Crystal; Symmetry; System; Theory; Remark; Result
In5AuSc6; #65; -; r2SCAN meta-GGA; -; "per-atom electron population of the occupied In(5p) states 2.5; In 5p-band center vs. EF (occupied states) -2.51 eV"
Mo2ScNa3O6; #12; -; r2SCAN+U; -; formation enthalpy -2.4 eV/atom
InCaP; #156; -; PET-OMAD-S (machine-learned potential); -; frequency of the lowest Γ-point optical mode (negative values denote imaginary frequencies) 133.4 cm^-1
SnGe2Te3; #8; -; r2SCAN's bands fitted to HSE06's (with spin-orbit coupling); -; bandgap of the input band structure (HSE06 with SOC) 0.55 eV
CdZnS2; P-4m2; -; r2SCAN shifted to the HSE06 gap; -; "ordinary refractive index at 589 nm 2.42; refractive index at 589 nm for light polarized along c 2.44"
InCdAgSe3; #8; -; r2SCAN+rVV10 with HSE06 band edges; -; "Fermi-level limit for hole doping measured upward from the top of the valence band 0.21 eV; depth of the n-type pinning level below EC -0.22 eV"
silver tantalate (AgTaO3); #167; Ta(Ag); DD-RSH-CAM; further charges may be stable; "(0/+) charge transition level above the VBM 4.24 eV; donor ionization energy (0/+) 0.00 eV"
AuCu9Pd2; #123; -; r2SCAN meta-GGA; -; "reflectivity for light of wavelength 450 nm 57 %; reflectivity for light of wavelength 550 nm 64 %; reflectivity for light of wavelength 633 nm 70 %; reflectivity for light of wavelength 650 nm 71 %"
A15 trichromium silicide; -; under biaxial strain of -2.4% in the (001) plane; PET-OMat-S (machine-learned potential); -; frequency of the lowest Γ-point optical mode (negative values denote imaginary frequencies) 211.5 cm^-1
NaAsS2; #14; (1 2 0)-oriented surface; r2SCAN+rVV10; -; γ_surf 0.3 J/m^2
Al2InMgSr; #44; -; r2SCAN meta-GGA; -; "stiffness coefficient c44 41.4 GPa; stiffness coefficient c55 44.7 GPa; stiffness coefficient c66 33.9 GPa"
ZnRh2Ta; #139; -; r2SCAN meta-GGA; -; "orbital-resolved DOS at EF for Ta 5d (eV⁻¹ per Ta atom) 0.73; orbital-resolved DOS at EF for Rh 4d (eV⁻¹ per Rh atom) 0.71; orbital-resolved DOS at EF for Zn 3d (eV⁻¹ per Zn atom) 0.008"
IrNaCs3O6; #167; -; HSE06 hybrid DFT; -; calculated bandgap 1.3 eV
Ir15Fe4V; #123; -; r2SCAN meta-GGA; -; calculated energy gap including spin-orbit interaction 0.00 eV
AgHgPS4; Pc; -; r2SCAN meta-GGA; signs depend on the cell's orientation; "piezoelectric strain tensor component d31 0.3 pC/N; piezoelectric strain tensor component d32 3.8 pC/N; piezoelectric strain tensor component d33 -1.7 pC/N; piezoelectric strain tensor component d35 -12.5 pC/N"
Ga2SrB2O7; #63; -; an optimally tuned hybrid with spin-orbit coupling; -; calculated bandgap 7.3 eV
manganese selenate (MnSeO4); #31; -; HSE06 hybrid DFT; -; calculated minimum direct band gap 4.21 eV
AlGaZn2Li; #119; -; HSE06 hybrid DFT; -; density of states within about 0.2 eV of the Fermi energy 0.336 states/eV per atom
MoScGe; #139; (0 0 1)-oriented surface, slab: large; r2SCAN meta-GGA; -; "H2O adsorption energy using the regularized-restored SCAN (r²SCAN) functional -0.83 eV; NH3 adsorption energy using the regularized-restored SCAN (r²SCAN) functional -0.95 eV; adsorption energy of H2O relative to that of NH3 at the r²SCAN level 0.126 eV"
Fm-3m Cu(111) on I4/mmm PbF4(001); -; -; r2SCAN+rVV10; -; "shortest interatomic distance across the interface 1.96 angstrom; interface dipole Δ -3.33 eV"
BaZnBO3F; #174; Va(Zn), at the chemical potential limit most favorable to the defect; r2SCAN with HSE06 band edges; -; "formation energy (charge +2, Fermi level at VBM) 3.61 eV; formation energy (charge +1, Fermi level at VBM) 3.86 eV; formation energy (charge -1, Fermi level at VBM) 4.72 eV; formation energy (charge -2, Fermi level at VBM) 7.25 eV"
TaBaAsO6; #149; -; r2SCAN shifted to the HSE06 gap; -; "photon energy hν at the 1 per micron onset of direct absorption 5.02 eV; calculated absorption threshold measured from the band-gap energy 0.91 eV; photon energy hν at the 10 per micron onset of direct absorption 5.50 eV; direct contribution to the absorption coefficient at 589 nm 0.00 per μm; theoretical maximum power conversion efficiency of a 0.5 μm thick solar cell from direct absorption 0.0 %"
CdMgRb2F6; #225; -; DFT (PBEsol); -; "frequency of the lowest Γ-point optical mode (negative values denote imaginary frequencies) 70.01 cm^-1; average ε∞ 2.348; directionally averaged long-wavelength refractive index 1.532; optical anisotropy Δn (ne − no) 0.000"
WAcTmO6; #149; H(i), at the chemical potential limit most favorable to the defect; r2SCAN with HSE06 band edges; -; formation energy for EF in the middle of the band gap -0.24 eV
ordered Ge0.75Si0.25O2; #47; -; r2SCAN meta-GGA; -; volume per atom 9 Å³/atom
AuSbSe; Pc; 121Sb Mössbauer spectrum; r2SCAN+rVV10; -; "Sb isomer shift relative to InSb -2.69 mm/s; quadrupolar coupling constant at the Sb nucleus -11.24 mm/s; principal component of the electric field gradient at the antimony site 25.6 ×10²¹ V/m²; quadrupole asymmetry parameter for antimony 0.69"
IrPdAgF6; #102; -; r2SCAN meta-GGA; -; "dNN(Ir–F) 2.00 angstrom; dNN(Pd–F) 2.22 angstrom; dNN(Ag–F) 2.31 angstrom"
Sn2AgBa; #63; -; r2SCAN meta-GGA; -; "plasma frequency 4.09 eV; vF,rms 7.07 ×10⁵ m/s; ρ·λ 22.6 ×10⁻¹⁶ Ω m²; ħω_p,min 1.77 eV; maximum Drude plasma frequency 4.92 eV; ρ × λ (best axis) 16.0 ×10⁻¹⁶ Ω m²"
Bi3Se2S2Cl; #12; -; r2SCAN+rVV10; -; formation enthalpy -0.6 eV/atom
NbAu3Te2Se2; #35; electrons as charge carriers; HSE06+SOC; -; "absolute Seebeck coefficient S(T = 300 K) at doping level N = 1e+18 cm⁻³ -575 μV K⁻¹; absolute Seebeck coefficient S(T = 300 K) at doping level N = 1e+19 cm⁻³ -379 μV K⁻¹; absolute Seebeck coefficient S(T = 300 K) at doping level N = 1e+20 cm⁻³ -205 μV K⁻¹; absolute Seebeck coefficient S(T = 300 K) at doping level N = 1e+21 cm⁻³ -96 μV K⁻¹"
InCuPd4P; #123; -; r2SCAN meta-GGA; -; "average atomic basin volume of palladium from Bader analysis 16.5 Å³; average atomic basin volume of copper from Bader analysis 12.6 Å³; average atomic basin volume of indium from Bader analysis 15.2 Å³; average atomic basin volume of phosphorus from Bader analysis 12.8 Å³"
CaCu2GeTe4; #121; (100) plane strained biaxially by -2.4%, remaining dimensions unchanged; DFT (PBEsol); -; frequency of the lowest Γ-point optical mode (negative values denote imaginary frequencies) -29.57 cm^-1